DFT results

When LiAg3Ir2O6 (space group C2/m, monoclinic) is calculated with DFT-r2SCAN, the ΔEf is -0.79 eV/atom.
When Ba2Cu3AgO4 (space group C2/m) (at 1.5 GPa) is calculated with DFT-PBEsol, the lowest optical phonon frequency at Γ (imaginary shown as negative) is 23.12 1/cm.
When holes in PtSnS4 (space group P2/m) is calculated with r²SCAN+SOC (remark: The undoped crystal's own electrons and holes change the coefficient by 10 μV/K or more up to 10¹⁸ per cm³ at 900 K, and the second set's often at heavier doping and lower temperature too. Those values hang on the gap, and on giving electrons and holes the same relaxation time. r2SCAN usually makes a gap too narrow. HSE06 gives these bands a gap of 1.82 eV), the thermopower at 900 K for a doping level of 1e+18 cm⁻³ is 687 μV/K, the thermopower at 900 K for a doping level of 1e+19 cm⁻³ is 526 μV/K, the thermopower at 900 K for a doping level of 1e+20 cm⁻³ is 331 μV/K and the thermopower at 900 K for a doping level of 1e+21 cm⁻³ is 157 μV/K.
We ran DFT-r2SCAN on Ca5Ga2Sb (space group I4/mcm, tetragonal) and found that its net spin magnetic moment including spin–orbit interaction is 1.94 μB per formula unit.
We ran DFT-r2SCAN on Sc5ZrIn3 (space group P63/mcm, hexagonal) and found that its number of 3d electrons per scandium atom in filled states is 1.8, its centroid of the occupied Sc 3d PDOS (EF = 0) is -1.31 eV, its number of 4d electrons per zirconium atom in filled states is 3.1, its centroid of the occupied Zr 4d PDOS (EF = 0) is -1.29 eV, its number of 5s electrons per indium atom in filled states is 1.2 and its centroid of the occupied In 5s PDOS (EF = 0) is -5.92 eV.
When NaMoO2 (space group I41/amd, tetragonal) is calculated with r²SCAN+U, the maximum local magnetic moment is 1.75 Bohr magnetons, the magnetization is 0.00 T and the energy advantage of parallel spin alignment over the best alternative arrangement is -106 meV per magnetic atom.
When Ba3Mn2HfO9 (space group P63/mmc) (at 600 K) is calculated with r²SCAN+U, the phonon thermal conductivity along the a axis is 3.0 W m⁻¹ K⁻¹, the LTC along the b-axis is 3.0 W m⁻¹ K⁻¹ and the phonon thermal conductivity parallel to c is 3.6 W m⁻¹ K⁻¹.
When La2AsTe (space group P4/mmm, tetragonal) is calculated with BLYP, the density of states within about 0.2 eV of the Fermi energy is 0.464 states/eV per atom and the mean magnitude of the group velocity on the Fermi surface is 5.685 10⁵ m/s.